First-principles data

According to DFT-r2SCAN, NdPd2Ge (Pnma, No. 62) has a volume-normalised absorption cross-section of a small spherical particle in water over 400–700 nm of 16 μm²/μm³ and a volume-normalised absorption cross-section of a small spherical particle in water over 700–1350 nm of 4.5 μm²/μm³. According to DFT-r2SCAN, Nb2IrPd2 (Immm, No. 71) has a volume-normalised absorption cross-section of a small spherical particle in water over 400–700 nm of 10 μm²/μm³ and a volume-normalised absorption cross-section of a small spherical particle in water over 700–1350 nm of 4.3 μm²/μm³. According to DFT-r2SCAN, MgPt2Zn2Ga2 (R-3m) has a volume-normalised absorption cross-section of a small spherical particle in water over 400–700 nm of 24 μm²/μm³ and a volume-normalised absorption cross-section of a small spherical particle in water over 700–1350 nm of 2.1 μm²/μm³. According to DFT-r2SCAN, SrIrSn3 (I4mm, No. 107) has a volume-normalised absorption cross-section of a small spherical particle in water over 400–700 nm of 18 μm²/μm³ and a volume-normalised absorption cross-section of a small spherical particle in water over 700–1350 nm of 4.8 μm²/μm³.